r²SCAN gives orthorhombic PtAg3F8 (space group No. 21) a total spin magnetic moment with spin-orbit coupling of 0.91 μB per formula unit.
r2SCAN+rVV10 predicts that NaCeAuSe3 (space group P21/m) has a total spin magnetic moment with spin-orbit coupling of 0.29 μB per formula unit.
r2SCAN+U gives monoclinic Hf2Ce5O12 (space group No. 12) a total spin magnetic moment with spin-orbit coupling of 3.94 μB per formula unit.
r²SCAN predicts that Sc5Au2 (space group Ibam) has a total spin magnetic moment with spin-orbit coupling of 1.04 μB per formula unit.
r²SCAN predicts that hexagonal SnCuTi4C2 (space group No. 187) has a total spin magnetic moment with spin-orbit coupling of 0.80 μB per formula unit.
r²SCAN predicts that tetragonal BiAu3Pd12 (space group No. 123) has a total spin magnetic moment with spin-orbit coupling of 1.21 μB per formula unit.
r2SCAN+U predicts that triclinic Mn5SnP6O24 (space group No. 1) has a total spin magnetic moment with spin-orbit coupling of 5.00 μB per formula unit.
r2SCAN+U gives monoclinic CoMgBi2O6 (space group No. 14) a total spin magnetic moment with spin-orbit coupling of 0.85 μB per formula unit.
r²SCAN predicts that tetragonal IrNi3La2Ge4 (space group No. 115) has a total spin magnetic moment with spin-orbit coupling of 0.48 μB per formula unit.
r²SCAN predicts that hexagonal Pb3La5S (space group No. 193) has a total spin magnetic moment with spin-orbit coupling of 1.05 μB per formula unit.
r²SCAN predicts that Na2CdAcF8 (space group Pmmm) has a total spin magnetic moment with spin-orbit coupling of 1.00 μB per formula unit.
r2SCAN+rVV10 predicts that Nb5Te8 (space group P312) has a total spin magnetic moment with spin-orbit coupling of 0.32 μB per formula unit.